Computed values

According to r2SCAN meta-GGA, PbAgF<sub>3</sub> in R3c has a magnetic moment of 0.00 μB/formula unit.
According to r2SCAN+rVV10, RbCdAs in P4/nmm has a magnetic moment of 0.00 μB/formula unit.
According to r2SCAN meta-GGA, NbAu<sub>2</sub>BaS<sub>4</sub> in Cm has a magnetic moment of 0.18 μB/formula unit.
At the r2SCAN meta-GGA level, ZrMgSc<sub>2</sub>Sb<sub>4</sub> in I4/mmm shows a magnetic moment of 0.00 μB/formula unit.